Computed values

Q: What does hybrid DFT (HSE06) give for TbPO4 in I4_1/amd (remark: of the electrons alone, at long wavelengths)?
A: The refractive index is 1.74 and the birefringence is 0.101.
In experiments on TbPO4 (I41/amd), the refractive index is 1.677 (at 589 nm, in the basal plane).